Li7Cu2N3 in R-3m | r²SCAN+SOC | energy separation of the spin-split valence bands 0.00 meV | α (VB spin splitting) 0.00 eV Å | spin splitting of the conduction band 0.00 meV | conduction band spin splitting parameter αc 0.00 eV Å
LaY₂NpO₈ in P2/m | r²SCAN+SOC | energy separation of the spin-split valence bands 0.00 meV | α (VB spin splitting) 0.00 eV Å | spin splitting of the conduction band 0.00 meV | conduction band spin splitting parameter αc 0.00 eV Å
Na₃Tl₂InO₆ in C2/m | r²SCAN+SOC | energy separation of the spin-split valence bands 0.00 meV | α (VB spin splitting) 0.00 eV Å | spin splitting of the conduction band 0.00 meV | conduction band spin splitting parameter αc 0.00 eV Å
Cs₂Rb₂V₂O₇ in C2/m | r²SCAN+SOC | energy separation of the spin-split valence bands 0.00 meV | α (VB spin splitting) 0.00 eV Å | spin splitting of the conduction band 0.00 meV | conduction band spin splitting parameter αc 0.00 eV Å